Formula & Symmetry & Theory & Remark & Result \\
\hline
trigonal AcInAlH & #156 & DFT-r2SCAN & - & volume of the conventional unit cell (4 atoms) 88.48 Å³; volume per atom 22.12 Å³ \\
cubic LiSr₄Mo₃O₁₂ & #229 & r2SCAN+U & - & volume of the conventional unit cell 506.0 Å³; number of atoms in the cell 40; volume per atom 12.65 Å³ \\
tetragonal Cs₂BaCl₄ & #139 & DFT-PBEsol & - & volume of the conventional unit cell (Z = 2) 598.1 Å³ \\
monoclinic NbMo & #12 & DFT-r2SCAN & - & volume of the conventional unit cell 200.6 Å³; number of atoms in the cell 12 \\
ZnSe & P63mc & DFT-r2SCAN & - & volume of the conventional unit cell 454.7 Å³; number of atoms in the cell 20 \\
trigonal SnSi₅ & #156 & DFT-PBEsol & - & volume of the conventional unit cell 133.1 Å³; number of atoms in the cell 6 \\
monoclinic VTiSi₂ & #11 & MACE-MPA-0 (machine-learned potential) & - & volume of the conventional unit cell (Z = 2) 110.6 Å³ \\
inverse perovskite Sr₃PbO & - & DFT-r2SCAN & - & volume of the conventional unit cell (Z = 1) 138.0 Å³ \\
orthorhombic Pd₆InGe & #69 & DFT-r2SCAN & - & volume of the conventional unit cell 496.3 Å³; number of formula units Z 4; volume per atom 15.51 Å³ \\
rhombohedral Fe₃CoNi & #160 & DFT-PBEsol & not the ground state & volume of the conventional unit cell (hexagonal axes) 159.4 Å³; number of formula units Z 3; volume per atom 10.63 Å³ \\
rhombohedral NbSi₄C₅ & #160 & DFT-PBEsol & - & volume of the conventional unit cell (hexagonal axes, 30 atoms) 331.6 Å³; volume per atom 11.05 Å³ \\
triclinic LiInNb₃Cl₉ & #2 & DFT-r2SCAN & - & volume of the conventional unit cell 654.9 Å³; number of atoms in the cell 28; volume per atom 23.39 Å³ \\
orthorhombic NaAlC & #62 & DFT-HSE06 & - & volume of the conventional unit cell 141.6 Å³; number of atoms in the cell 12 \\
V5RhPd4 & P4/mmm & DFT-r2SCAN & - & volume of the conventional unit cell 140.9 Å³; number of formula units Z 1 \\
cubic La₃In₅O₁₂ & #230 & DFT-r2SCAN & - & volume of the conventional unit cell 2390 Å³; number of atoms in the cell 160; volume per atom 14.94 Å³ \\
orthorhombic Zr₄Ni₃Ir & #25 & DFT (LDA) & - & volume of the conventional unit cell (8 atoms) 130.2 Å³ \\
orthorhombic WTcSi & #62 & DFT-r2SCAN & - & volume of the conventional unit cell (Z = 4) 170.8 Å³ \\
Zn2SnGeO6 & R3 & SevenNet-0 (machine-learned potential) & - & volume of the conventional unit cell (hexagonal axes, 30 atoms) 333.8 Å³ \\
hexagonal Sr₂ZnSiC₆ & #187 & DFT-r2SCAN & - & volume of the conventional unit cell (10 atoms) 149.2 Å³ \\
cubic NbCo₂Ag & #225 & PET-OMat-S (machine-learned potential) & - & volume of the conventional unit cell 221.3 Å³; number of formula units Z 4 \\
tetragonal CoZnGa & #129 & DFT-r2SCAN & - & volume of the conventional unit cell (6 atoms) 76.08 Å³ \\
tetragonal Nb₄Pt₅Sn₅ & #82 & DFT-r2SCAN & - & volume of the conventional unit cell (28 atoms) 603.4 Å³; volume per atom 21.55 Å³ \\
monoclinic TaMoS₄ & #6 & optB88-vdW & - & volume of the conventional unit cell (Z = 1) 113.9 Å³ \\
orthorhombic Mg₃CdSe₂Te₂ & #47 & MS2 & - & volume of the conventional unit cell (8 atoms) 189.9 Å³ \\